Calculated properties

| compound | space group | method | unit cell volume [Å³] | number of atoms in the cell | volume per atom [Å³] |
|---|---|---|---|---|---|
| Cs2Pd3Se4 | Fmmm | r²SCAN+D3(BJ) | 1020 | 36 | 28.33 |